DFT results

| Formula | Functional | Remark | n-type Schottky barrier height [eV] | p-type Schottky barrier height [eV] |
|---|---|---|---|---|
| TaN/InAlAs2 (001) metal-semiconductor junction | r2SCAN with HSE06 band edges | this method failed a lab check: a barrier's change between two contacts on one III–V crystal; this method failed a lab check: a barrier's change between two nitrides or other such compounds on Si or Ge | 0.858 | 0.502 |
| TiRu/H-terminated diamond (100) metal-semiconductor junction | r2SCAN with HSE06 band edges | this method failed its lab check | 4.87 | 0.43 |
| face-centered cubic Al (111)/wurtzite-stannite Cu2HgSiS4 (010) Schottky contact | r2SCAN+rVV10 with HSE06 band edges | this method failed a lab check: a barrier's change between two metals on one substrate | 0.194 | 1.45 |
| CaGe2 on Si(111) | r2SCAN with HSE06 band edges | - | 0.20 | 0.92 |